* orthorhombic CaRuZn (space group Imma, no. 74): DFT-r2SCAN electric field gradient Vzz at Ca -1.81 ×10²¹ V/m², quadrupole asymmetry parameter for calcium 0.52, absolute value of the nuclear quadrupole coupling constant of calcium 1.79 MHz, highest ν_NQR(Ca) 0.372 MHz, electric field gradient Vzz at Ru 8.04 ×10²¹ V/m², quadrupole asymmetry parameter for ruthenium 0.27
* orthorhombic MgMoO3 (space group Pnma, no. 62): r2SCAN+U largest local moment 1.13 μB, μ0M 0.00 T, energetic preference for ferromagnetism over the lowest-lying alternative ordering -10 meV per magnetic atom